* V3Mo4 in R-3, rhombohedral, tungsten atom occupying a molybdenum lattice site (next to 2 Mo and 6 V), 1/16 substitution: r2SCAN+SOC density of states within about 0.4 eV of the Fermi level 0.719 states/eV per atom
* NbSiSb in P4/nmm, tetragonal: r2SCAN+rVV10 density of states within about 0.4 eV of the Fermi level 0.198 states/eV per atom